Computed values

crystal; symmetry; theory; result
ordered Ta0.5Nb0.5W2Mo; No. 115; r2SCAN; "interband ε2 (0.5 eV) 44; interband ε2 (0.75 eV) 36; interband ε2 (1 eV) 34; interband ε2 (1.25 eV) 33; interband ε2 (1.5 eV) 32; interband ε2 (2 eV) 20"
YPd4Zn8; I4/mmm; r2SCAN; "interband ε2 (0.5 eV) 89; interband ε2 (0.75 eV) 52; interband ε2 (1 eV) 39; interband ε2 (1.25 eV) 21; interband ε2 (1.5 eV) 14; interband ε2 (2 eV) 8.8"
Sc4AsTeSe2; No. 10; r2SCAN; "interband ε2 (3 eV) 6.0; interband ε2 (5 eV) 8.7"
ordered La2BiAs0.5P0.5; No. 10; r2SCAN+rVV10; "interband ε2 (3 eV) 11; interband ε2 (5 eV) 8.7"
IrCaN; No. 131; r2SCAN; "interband ε2 (0.5 eV) 40; interband ε2 (0.75 eV) 19; interband ε2 (1 eV) 14; interband ε2 (1.25 eV) 13; interband ε2 (1.5 eV) 7.1; interband ε2 (2 eV) 4.7"
A15 V3As; -; r2SCAN; "interband ε2 (3 eV) 23; interband ε2 (5 eV) 9.1"
In2AgTe4; No. 82; r2SCAN+rVV10; "interband ε2 (3 eV) 7.1; interband ε2 (5 eV) 9.8"
ordered In0.75Al0.25; No. 123; r2SCAN; "interband ε2 (0.5 eV) 141; interband ε2 (0.75 eV) 118; interband ε2 (1 eV) 82; interband ε2 (1.25 eV) 50; interband ε2 (1.5 eV) 29; interband ε2 (2 eV) 12"
Rb4Au3Cd; Pmm2; r2SCAN; "interband ε2 (0.5 eV) 4.1; interband ε2 (0.75 eV) 4.2; interband ε2 (1 eV) 1.8; interband ε2 (1.25 eV) 2.7; interband ε2 (1.5 eV) 4.3; interband ε2 (2 eV) 6.7"
Zr2MgSc; No. 99; r2SCAN; "interband ε2 (0.5 eV) 80; interband ε2 (0.75 eV) 54; interband ε2 (1 eV) 41; interband ε2 (1.25 eV) 35; interband ε2 (1.5 eV) 31; interband ε2 (2 eV) 21"
ZnPt4Ca2Sb3; No. 115; r2SCAN; "interband ε2 (0.5 eV) 52; interband ε2 (0.75 eV) 38; interband ε2 (1 eV) 18; interband ε2 (1.25 eV) 16; interband ε2 (1.5 eV) 16; interband ε2 (2 eV) 11"
SnY6P3S2; No. 12; r2SCAN; "interband ε2 (0.5 eV) 18; interband ε2 (0.75 eV) 8.9; interband ε2 (1 eV) 7.4; interband ε2 (1.25 eV) 8.2; interband ε2 (1.5 eV) 8.2; interband ε2 (2 eV) 5.8"